Computed values

* Ca3Ir2Ga4 (No. 12): r2SCAN 3d-projected local density of states at the Fermi level per eV per calcium atom 0.31, 5d-projected local density of states at the Fermi level per eV per iridium atom 0.36, 4s-projected local density of states at the Fermi level per eV per gallium atom 0.031, 4p-projected local density of states at the Fermi level per eV per gallium atom 0.34
* Ti2RuPt (No. 63): r2SCAN 3d-projected local density of states at the Fermi level per eV per titanium atom 0.88, 4d-projected local density of states at the Fermi level per eV per ruthenium atom 0.32, 5d-projected local density of states at the Fermi level per eV per platinum atom 0.24
* Hf4MnIr3 (I4/mmm): r2SCAN 5d-projected local density of states at the Fermi level per eV per hafnium atom 0.36, 3d-projected local density of states at the Fermi level per eV per manganese atom 0.33, 5d-projected local density of states at the Fermi level per eV per iridium atom 0.41
* Ag4GaSn (No. 74): r2SCAN 4d-projected local density of states at the Fermi level per eV per silver atom 0.053, 4s-projected local density of states at the Fermi level per eV per gallium atom 0.084, 4p-projected local density of states at the Fermi level per eV per gallium atom 0.50, 5s-projected local density of states at the Fermi level per eV per tin atom 0.080, 5p-projected local density of states at the Fermi level per eV per tin atom 0.49
* Y4Rh3Au (No. 123): r2SCAN 4d-projected local density of states at the Fermi level per eV per yttrium atom 0.45, 4d-projected local density of states at the Fermi level per eV per rhodium atom 0.40, 5d-projected local density of states at the Fermi level per eV per gold atom 0.093
* La4SbP2O (No. 63): r²SCAN+rVV10 5d-projected local density of states at the Fermi level per eV per lanthanum atom 0.70, 4f-projected local density of states at the Fermi level per eV per lanthanum atom 0.055, 5s-projected local density of states at the Fermi level per eV per antimony atom 0.003, 5p-projected local density of states at the Fermi level per eV per antimony atom 0.060, 3p-projected local density of states at the Fermi level per eV per phosphorus atom 0.045, 2p-projected local density of states at the Fermi level per eV per oxygen atom 0.058
* ordered Ta0.5Nb0.5B (No. 38): r2SCAN 5d-projected local density of states at the Fermi level per eV per tantalum atom 0.35, 4d-projected local density of states at the Fermi level per eV per niobium atom 0.41, 2p-projected local density of states at the Fermi level per eV per boron atom 0.043
* CaCu5In7 (No. 44): r2SCAN 3d-projected local density of states at the Fermi level per eV per calcium atom 0.32, 3d-projected local density of states at the Fermi level per eV per copper atom 0.077, 5s-projected local density of states at the Fermi level per eV per indium atom 0.096, 5p-projected local density of states at the Fermi level per eV per indium atom 0.27
* TiTaMoGa (No. 99): r2SCAN 3d-projected local density of states at the Fermi level per eV per titanium atom 0.48, 5d-projected local density of states at the Fermi level per eV per tantalum atom 0.49, 4d-projected local density of states at the Fermi level per eV per molybdenum atom 0.17, 4s-projected local density of states at the Fermi level per eV per gallium atom 0.007, 4p-projected local density of states at the Fermi level per eV per gallium atom 0.12
* Y3NiGe3 (C2/m): r2SCAN 4d-projected local density of states at the Fermi level per eV per yttrium atom 0.65, 3d-projected local density of states at the Fermi level per eV per nickel atom 0.54, 4s-projected local density of states at the Fermi level per eV per germanium atom 0.015, 4p-projected local density of states at the Fermi level per eV per germanium atom 0.26
* V12RhSi3 (No. 47): r2SCAN 3d-projected local density of states at the Fermi level per eV per vanadium atom 1.03, 4d-projected local density of states at the Fermi level per eV per rhodium atom 0.29, 3p-projected local density of states at the Fermi level per eV per silicon atom 0.15
* MnCr2VO8 (No. 65): r²SCAN+U 3d-projected local density of states at the Fermi level per eV per manganese atom 0.043, 3d-projected local density of states at the Fermi level per eV per chromium atom 0.46, 3d-projected local density of states at the Fermi level per eV per vanadium atom 0.082, 2p-projected local density of states at the Fermi level per eV per oxygen atom 0.13